First-principles data

Q: What does r2SCAN-L give for HfMo2S8 [C2/m]?
A: The density of states within about 0.4 eV of the Fermi energy is 0.210 states/eV per atom.

Task: estimate the HSE result for La2CuSiAl6 [P4mm].
Answer: calculated energy gap 0.00 eV

Task: estimate the r²SCAN result for Pt4Cu3Ga [I4/mmm].
Answer: Pt–Cu nearest-neighbor distance 2.63 Å and Pt–Ga nearest-neighbor distance 2.63 Å

Task: estimate the r2SCAN+U result for MnCr2TiO6 [R3].
Answer: VBM offset between the two spin channels 0.50 eV and CBM offset between the two spin channels 0.02 eV

Task: estimate the r2SCAN+SOC result for Zr3Fe2Zn3 [P-62m].
Answer: Fe orbital moment for magnetization along the a axis 0.045 Bohr magnetons

Q: What does r²SCAN give for the CeB2C (10-11) surface [R-3m] (terminated by half a plane of B2C over Ce)?
A: The magnetization integrated within the sphere around each topmost Ce atom is 0.73 Bohr magnetons.

Task: estimate the HSE06+SOC result for n-type carriers in MgCdTe2 [Pmc21].
Answer: Seebeck coefficient at 600 K and a carrier concentration of 1e+18 cm⁻³ -347 uV/K, Seebeck coefficient at 600 K and a carrier concentration of 1e+19 cm⁻³ -164 uV/K and Seebeck coefficient at 600 K and a carrier concentration of 1e+20 cm⁻³ -53 uV/K

Q: What does r2SCAN+U give for the CrVO4-type FePO4 (010) surface (terminated by half a plane of Fe over 2 O)?
A: The occupied surface-state energy relative to the VBM is 0.15 eV and the isotropic surface stress f (tensile positive) is -1.8 N/m.